Computed values

crystal; symmetry; theory; result
CrRu2Si; R-3m; HSE06; "cell volume V (hexagonal axes) 151.0 Å³; number of atoms in the cell 12"
D019 Ni3Al; -; SevenNet-l3i5 (machine-learned potential); cell volume V (Z = 2) 89.94 Å³
KAgO2; Cmcm; SevenNet-l3i5 (machine-learned potential); "cell volume V (Z = 4) 322.4 Å³; volume per atom 20.15 Å³"
CoNi3Si8; Pm-3m; GFN1-xTB (tight binding); conventional cell volume (12 atoms) 174.1 Å³
Li4HgCdSn2S8; P1; r²SCAN+rVV10; "unit cell volume 370.1 Å³; number of formula units Z 1"
CsRb2ReO4; I-42m; PBEsol; unit cell volume (16 atoms) 343.0 Å³
Rb2Ca9Se9; P4/nmm; r2SCAN; "volume of the conventional unit cell 1246 Å³; number of formula units Z 2; volume per atom 31.15 Å³"
Rb2Zn3Te4; Ibam; r2SCAN; "cell volume (36 atoms) 1205 Å³; volume per atom 33.48 Å³"
TiNbC; R3m; PET-OMAD-S (machine-learned potential); "cell volume (hexagonal axes) 120.2 Å³; number of atoms in the cell 9"
KSrCl3; R-3; r²SCAN+rVV10; "cell volume (hexagonal axes, Z = 6) 988.5 Å³; volume per atom 32.95 Å³"
Ta3Pt4Cu; Pmmm; SG4; cell volume (Z = 1) 122.6 Å³
TaW5Ti; Fmm2; r2SCAN; "unit-cell volume 453.1 Å³; number of atoms in the cell 28"